According to vdW-DF-cx, SmSCl (#59) (remark: 4f moments left out) has a total spin moment of 0.00 μB per formula unit.

According to r²SCAN+rVV10, AgCo2InTe6 (P21/c) has a total spin moment of 0.00 μB per formula unit.